{"compound": "SrLa2Sn2", "space_group": "P4/mbm", "system": "(100) surface, 13.5 Å film", "method": "SG4", "DOS near E_F (about ±0.2 eV) [states/eV per atom]": 0.847}
{"compound": "Pb4CuS2Te3", "space_group": "I4mm", "method": "WC", "DOS near E_F (about ±0.2 eV) [states/eV per atom]": 0.377}
{"compound": "CoMo2", "space_group": "I4/mcm", "system": "uniaxial [110] strain of -2.25%, laterally clamped", "method": "HSEsol", "DOS near E_F (about ±0.2 eV) [states/eV per atom]": 0.745}
{"compound": "L12 Pd3Ti", "system": "(001) biaxial strain, ε = -2%", "method": "r2SCAN", "DOS near E_F (about ±0.2 eV) [states/eV per atom]": 0.457, "mean carrier speed at the Fermi energy [10⁵ m/s]": 2.401, "E_strained − E_unstrained [meV per atom]": 10.91, "mean in-plane normal stress in the tension-positive convention [GPa]": -6.307}
{"compound": "ordered Ti1.5Zr1.5Au", "space_group": "R32", "method": "HSE06", "DOS near E_F (about ±0.2 eV) [states/eV per atom]": 0.584}
{"compound": "WVGe", "space_group": "P-62m", "method": "revTPSS", "DOS near E_F (about ±0.2 eV) [states/eV per atom]": 0.571}
{"compound": "TiPdNiAu", "space_group": "I-4m2", "system": "(100) surface, 11.5 Å film", "method": "MS-B86bl", "DOS near E_F (about ±0.2 eV) [states/eV per atom]": 0.645}
{"compound": "NiFe3Zr2", "space_group": "R-3m", "method": "BEEF-vdW", "remark": "not the ground state", "DOS near E_F (about ±0.2 eV) [states/eV per atom]": 1.230, "spin polarization near E_F [%]": -42.50, "largest on-site spin moment [Bohr magnetons]": 1.760}
{"compound": "L12 TaRh3", "space_group": "Pm-3m", "system": "+4.5% shear strain between [110] and [001]", "method": "PBEsol", "DOS near E_F (about ±0.2 eV) [states/eV per atom]": 0.525, "mean carrier speed at the Fermi energy [10⁵ m/s]": 5.325, "E_strained − E_unstrained [meV per atom]": 19.02, "shear stress [GPa]": 9.504}
{"compound": "Sc3InO", "space_group": "Pm-3m", "method": "vdW-DF2", "DOS near E_F (about ±0.2 eV) [states/eV per atom]": 0.760, "Hill shear modulus [GPa]": 49.77, "Young's modulus (Voigt–Reuss–Hill average) [GPa]": 125.6, "elastic stiffness coefficient c11 [GPa]": 148.0, "elastic stiffness coefficient c12 [GPa]": 58.10, "elastic stiffness coefficient c44 [GPa]": 53.29}
{"compound": "Au2Lu", "space_group": "P6/mmm", "system": "uniaxial strain ε = +2.4% along [0001]", "method": "r2SCAN", "DOS near E_F (about ±0.2 eV) [states/eV per atom]": 0.546, "mean carrier speed at the Fermi energy [10⁵ m/s]": 6.325, "tension-positive uniaxial stress [GPa]": 2.301}
{"compound": "AuW5", "space_group": "Cmmm", "method": "LDA (VWN)", "DOS near E_F (about ±0.2 eV) [states/eV per atom]": 0.588}
{"compound": "IrTi3N", "space_group": "Pm-3m", "method": "PBEsol", "DOS near E_F (about ±0.2 eV) [states/eV per atom]": 0.788, "Hill shear modulus [GPa]": 95.43, "Young's modulus (Voigt–Reuss–Hill average) [GPa]": 251.3, "elastic stiffness coefficient c11 [GPa]": 412.3, "elastic stiffness coefficient c12 [GPa]": 136.6, "elastic stiffness coefficient c44 [GPa]": 74.31}
{"compound": "YAsTe", "space_group": "P4/nmm", "system": "pressure: 1.5 GPa", "method": "r2SCAN", "DOS near E_F (about ±0.2 eV) [states/eV per atom]": 0.331}
{"compound": "FePtNi2", "space_group": "P4/mmm", "method": "PBEsol", "DOS near E_F (about ±0.2 eV) [states/eV per atom]": 0.838, "mean carrier speed at the Fermi energy [10⁵ m/s]": 3.146, "spin polarization near E_F [%]": -56.38, "Hill shear modulus [GPa]": 109.9, "Young's modulus (Voigt–Reuss–Hill average) [GPa]": 285.2, "elastic stiffness coefficient c11 [GPa]": 335.9}
{"compound": "AgHfSc2", "space_group": "P4/mmm", "method": "PBEsol", "remark": "doubtful", "DOS near E_F (about ±0.2 eV) [states/eV per atom]": 1.026, "mean carrier speed at the Fermi energy [10⁵ m/s]": 2.808}
{"compound": "La4CuIn3", "space_group": "Pmm2", "system": "+1% uniaxial strain along [010], other dimensions held", "method": "HSE06", "DOS near E_F (about ±0.2 eV) [states/eV per atom]": 0.707, "E_strained − E_unstrained [meV per atom]": 0.663, "tension-positive uniaxial stress [GPa]": 0.609}
{"compound": "Z-phase CrNbN", "system": "+4.5% shear, axes [100] and [001]", "method": "PBEsol", "DOS near E_F (about ±0.2 eV) [states/eV per atom]": 0.382, "E_strained − E_unstrained [meV per atom]": 8.856, "shear stress [GPa]": 5.739}
{"compound": "NiAs-type ScTe", "system": "(11-20) biaxial strain, ε = +2%", "method": "r2SCAN", "DOS near E_F (about ±0.2 eV) [states/eV per atom]": 0.807, "mean carrier speed at the Fermi energy [10⁵ m/s]": 2.976, "E_strained − E_unstrained [meV per atom]": 7.624, "mean in-plane normal stress in the tension-positive convention [GPa]": 2.366}
{"compound": "PtRu4Ti", "space_group": "F-43m", "system": "at the lattice parameters of TiCo4Pt", "method": "SCAN+rVV10", "DOS near E_F (about ±0.2 eV) [states/eV per atom]": 1.078}
{"compound": "Sc2RuIr", "space_group": "Fm-3m", "method": "r2SCAN+SOC", "DOS near E_F (about ±0.2 eV) [states/eV per atom]": 0.447, "mean carrier speed at the Fermi energy [10⁵ m/s]": 7.168}
{"compound": "VW3CN", "space_group": "Imm2", "method": "PBEsol", "DOS near E_F (about ±0.2 eV) [states/eV per atom]": 0.407}
{"compound": "HgGa4P4Te", "space_group": "R3m", "system": "-2.4% biaxial strain in the (0001) plane", "method": "r2SCAN+rVV10", "DOS near E_F (about ±0.2 eV) [states/eV per atom]": 0.111, "E_strained − E_unstrained [meV per atom]": 13.18, "mean in-plane normal stress in the tension-positive convention [GPa]": -3.958}
{"compound": "Cr2Mo2C3", "space_group": "C2/m", "system": "uniaxial strain ε = +1.5% along [010]", "method": "rSCAN", "DOS near E_F (about ±0.2 eV) [states/eV per atom]": 0.682}